Simulation summary

Crystal; Space group; Method; First bright exciton energy with spin-orbit correction [eV]
Ca4O19Ta6; I23; derived from HSE06, and from the Bethe-Salpeter equation (on r²SCAN's bands, from G0W0's gap), with any spin-orbit correction; 4.44